DFT results

[DFT-r2SCAN] Pt₆PdV (P4/mmm, No. 123): magnetic moment = 0.00 Bohr magnetons per atom